First-principles data

GGA-PBE run on Cr4SiSb2 [I4/mcm, #140] finished: unit cell volume (Z = 4) = 438.2 Å³
r2SCAN meta-GGA run on Ta2Ti3Ir [R-3m, #166] finished: unit cell volume (hexagonal axes) = 299.5 Å³, number of formula units Z = 3
r2SCAN meta-GGA run on HfTiGe2 [P2/m, #10] finished: unit-cell volume = 69.43 Å³, number of formula units Z = 1, volume per atom = 17.36 Å³
DFT-LDA run on Sr2OCl2 [Cmmm, #65] finished: unit cell volume (10 atoms) = 223.3 Å³, volume per atom = 22.33 Å³
PET-OMat-S (machine-learned potential) run on MnFe2CoNi [Fmm2, #42] finished: unit cell volume (20 atoms) = 223.8 Å³
r²SCAN+rVV10 run on Y2NiZn [P21/m, #11] finished: conventional cell volume = 170.8 Å³, number of formula units Z = 2
r2SCAN meta-GGA run on Li6BeN3 [R-3m] finished: conventional cell volume (hexagonal axes) = 279.9 Å³, number of formula units Z = 3
SOGGA run on Ga2Al6N6AsP [Cm, #8] finished: unit cell volume = 411.2 Å³, number of atoms in the cell = 32, volume per atom = 12.85 Å³
GGA-PBE run on ZrCr4N5 [R-3m, #166] finished: unit-cell volume (hexagonal axes) = 288.6 Å³, number of atoms in the cell = 30
r²SCAN+U run on Sr4Mn3SnO12 [Im-3m, #229] finished: volume of the unit cell (40 atoms) = 464.0 Å³
SevenNet-0+D3(BJ) (machine-learned potential) run on LaYO2 [R-3m, #166] finished: unit cell volume (hexagonal axes) = 246.0 Å³, number of formula units Z = 3, volume per atom = 20.50 Å³
r2SCAN meta-GGA run on TiNb2Fe2Co2Zn [P-4m2, #115] finished: unit cell volume (Z = 1) = 108.2 Å³